Simulation summary

Co2 Fe1 Si1 (#225) by HSE -> magnetic moment 6.0 μB per formula unit
Be1 H7 La1 Zn1 (#8) by r2SCANh -> magnetic moment 0.00 μB per formula unit
Cu2 Ni1 O4 Si1 (#10) by HLE17 (remark: other calculations of this phase find no net moment) -> magnetic moment 2.0 μB per formula unit
Ho3 P2 Se1 (#164) by r²SCAN (remark: 4f moments left out) -> magnetic moment 0.00 μB per formula unit
Ta16SiSe8 (P4mm) by r2SCAN+D4 -> magnetic moment 0.00 μB per formula unit
Ac1 O6 Sb1 Si1 (#149) by r²SCAN -> magnetic moment 0.00 μB per formula unit
ScAlB3 (R-3m) by r²SCAN -> magnetic moment 0.00 μB per formula unit
Fe2 Ge3 (#116) by PBE+D3 -> magnetic moment 0.00 μB per formula unit